cubic carbon monoxide (P213) | rVV10 | unit cell volume (8 atoms) 159.8 Å³
In3Ga3N4Sb2 (Cm) | r2SCAN+rVV10 | unit cell volume 429.9 Å³ | number of formula units Z 2 | volume per atom 17.91 Å³
orthorhombic Fe2AlB2 (Cmmm) | HSE06 | conventional cell volume 90.62 Å³ | number of atoms in the cell 10
Na2HgGeO4 (Pc) | r²SCAN | unit cell volume (Z = 2) 237.4 Å³ | volume per atom 14.84 Å³